Simulation summary

CoAs/Si(001); r2SCAN meta-GGA; interfacial energy 0.98 J/m2
AuLaMgTe3 (#11); r2SCAN+rVV10; elastic stiffness C44 22.7 GPa; elastic stiffness C55 20.7 GPa; elastic stiffness C66 30.8 GPa; elastic stiffness C15 -7.4 GPa; elastic stiffness C25 -3.0 GPa; elastic stiffness C35 -4.4 GPa